Co<sub>2</sub>SiGe<sub>2</sub> (P-3m1, No. 164) | DFT-r2SCAN | unit cell volume (Z = 1): 64.21 Å³
La<sub>7</sub>Ni<sub>16</sub> (I-42m, No. 121) | DFT-r2SCAN | unit cell volume: 758.1 Å³ | number of formula units Z: 2
GaIn<sub>2</sub>BP<sub>4</sub> (Pm, No. 6) | PET-OMat-S+D3(BJ) (machine-learned potential) | unit cell volume (8 atoms): 162.1 Å³
Ca<sub>2</sub>LaSbO<sub>6</sub> (P2<sub>1</sub>/c, No. 14) | DFT-PBEsol | unit cell volume (20 atoms): 277.9 Å³ | volume per atom: 13.89 Å³
BaLuCo<sub>4</sub>O<sub>7</sub> (Cc, No. 9) | r2SCAN+U | unit cell volume: 695.2 Å³ | number of formula units Z: 4
Mg<sub>2</sub>PI (P3m1, No. 156) | PBE+D3+SOC | unit cell volume (4 atoms): 101.8 Å³
Ta<sub>3</sub>NbO<sub>10</sub> (Amm2, No. 38) | PET-OMat-S (machine-learned potential) | unit cell volume: 497.5 Å³ | number of formula units Z: 2 | volume per atom: 17.77 Å³
Cu<sub>3</sub>Mg<sub>16</sub>O<sub>19</sub> (P1, No. 1) | r2SCAN+U | unit cell volume: 709.1 Å³ | number of atoms in the cell: 76 | volume per atom: 9.330 Å³